DFT results

compound & symmetry & theory & remark & ΔE‡_diss from NH3(g) (r²SCAN) [eV] & activation barrier Ea for NH3(ads) dissociation calculated with the r2SCAN functional [eV] & r2SCAN saddle-point energy for NH3 dissociation [eV] & final-state energy for NH3 dissociation onto adjacent sites (r2SCAN) [eV] \\
\hline
(100) Ca3Cu4Ge4 surface & #71 & DFT (r2SCAN) & on the Ca side of (100), nearest to Ca and Cu & 0.16 & 1.04 & 0.16 & -1.04 \\